MACE-MPA-0 (machine-learned potential) predicts that Sr2Pd3 (Immm) has a unit cell volume of 242.8 Å³, a number of formula units Z of 2 and a volume per atom of 24.28 Å³.
LAK gives the rubidium potassium bromide RbKBr2 (P4/mmm) a cell volume (4 atoms) of 152.8 Å³.
r²SCAN predicts that Pd6SiSb (Pmc21) has a cell volume V of 253.8 Å³ and a number of atoms in the cell of 16.
PET-MAD-S 1.6 (machine-learned potential) gives PbSi5C6 (P3m1) a unit cell volume (Z = 1) of 139.2 Å³.
r²SCAN gives V2FeBe3 intermetallic (P63/mmc) a unit-cell volume (12 atoms) of 124.9 Å³.
r²SCAN predicts that Sr2AuN (R-3m) has a volume of the conventional unit cell (hexagonal axes, Z = 3) of 291.9 Å³.
PET-MAD-S 1.6 (machine-learned potential) gives CuClI (P-1) a unit-cell volume of 159.9 Å³ and a number of formula units Z of 2.
LDA gives MnP-type nickel monosilicide a unit cell volume (Z = 4) of 91.71 Å³ and a volume per atom of 11.46 Å³.
MACE-MPA-0 (machine-learned potential) predicts that NiSn intermetallic (P6/mmm) has a volume of the unit cell (Z = 3) of 104.4 Å³.
PBEsol gives Sn3SiGe8 (P31m) a volume of the conventional unit cell of 304.0 Å³ and a number of atoms in the cell of 12.
PBEsol predicts that ScTi4Cu8Zn3 intermetallic (Pm-3m) has a unit-cell volume of 216.3 Å³, a number of formula units Z of 1 and a volume per atom of 13.52 Å³.
r²SCAN gives ScCo7Ga16 intermetallic (P1) a unit-cell volume (24 atoms) of 356.4 Å³.
r²SCAN predicts that the barium lanthanum silicide BaLaSi2 (Cmcm) has a conventional cell volume of 467.9 Å³ and a number of atoms in the cell of 16.
r²SCAN predicts that monoclinic dicopper tin trisulfide has a unit cell volume of 479.2 Å³, a number of atoms in the cell of 24 and a volume per atom of 19.97 Å³.
HSE06 predicts that the thallium bismuth oxide TlBiO2 (P2) has a unit cell volume of 549.1 Å³ and a number of atoms in the cell of 24.
PBEsol gives Na2MgC2O6 (R-3) a unit cell volume (hexagonal axes, 33 atoms) of 344.8 Å³ and a volume per atom of 10.45 Å³.
r²SCAN+U predicts that Ca2Fe2O5 (P21/m) has a unit cell volume of 220.1 Å³ and a number of atoms in the cell of 18.
PBE predicts that In2Ga6P6AsSb (Cm) has a volume of the conventional unit cell of 756.1 Å³, a number of atoms in the cell of 32 and a volume per atom of 23.63 Å³.
r²SCAN gives Ba8RhAu2Zn (P2/m) a unit-cell volume (Z = 1) of 575.6 Å³.
r²SCAN predicts that the barium indium arsenide BaIn2As2 (P21/m) has a cell volume of 596.6 Å³ and a number of atoms in the cell of 20.
PBEsol gives AgCdCO3H (P-6m2) a unit-cell volume of 83.53 Å³ and a number of formula units Z of 1.
r²SCAN+rVV10 gives Nd3AsSe3 (P213) a cell volume (Z = 4) of 704.8 Å³ and a volume per atom of 25.17 Å³.
r²SCAN predicts that the niobium ruthenium arsenide NbRuAs (F-43m) has a unit cell volume of 209.3 Å³ and a number of atoms in the cell of 12.
r²SCAN predicts that Ba3LaBi3 intermetallic (R3c) has a cell volume V (hexagonal axes, Z = 6) of 1728 Å³.
GFN1-xTB (tight binding) gives Al3BP4 (R3m) a conventional cell volume (hexagonal axes, 24 atoms) of 459.9 Å³.
r²SCAN predicts that La5CO4 (I4/m) has a cell volume of 356.8 Å³, a number of formula units Z of 2 and a volume per atom of 17.84 Å³.
Stillinger-Weber (force field) predicts that β-HgS (F-43m) has a unit-cell volume (8 atoms) of 201.0 Å³ and a volume per atom of 25.13 Å³.
PBE predicts that the zirconium titanium nitride Zr2Ti3N5 (Immm) has a volume of the unit cell of 213.2 Å³ and a number of formula units Z of 2.
PBEsol predicts that the indium bismuth sulfide InBiS3 (Pnma) has a unit cell volume (Z = 4) of 471.9 Å³.
r²SCAN gives Fr5CuO2Po (P4/mmm) a unit cell volume of 367.8 Å³ and a number of formula units Z of 1.
LDA gives the magnesium platinum phosphide MgPtP (P-6m2) a unit cell volume (Z = 1) of 48.92 Å³.
PBE predicts that CsCaAl4Ge4 (P4/mmm) has a unit-cell volume of 243.1 Å³ and a number of formula units Z of 1.